First-principles data

formula; symmetry; method; result
TaNb₂; #227; r2SCAN-L; conventional cell volume (24 atoms) 446.7 Å³
GdCu₃Mn₄O₁₂; #204; r2SCAN+U; conventional cell volume (Z = 2) 384.8 Å³
Mg2ZnV2O8; C2/m; r2SCAN+D3(BJ)-ATM; "conventional cell volume 283.0 Å³; number of formula units Z 2"
Na₅Mg₃Mn₂Se₁₀; #12; PBEsol; conventional cell volume (40 atoms) 854.4 Å³